Calculated properties

According to DFT-LDA, Ta2GeB [P63/mmc, #194] has a volume of the unit cell (Z = 2) of 113.2 Å³.
At the r2SCAN meta-GGA level, AlGa3Ni9Mn3 [Pm-3m, #221] shows a volume of the conventional unit cell (16 atoms) of 188.5 Å³ and a volume per atom of 11.78 Å³.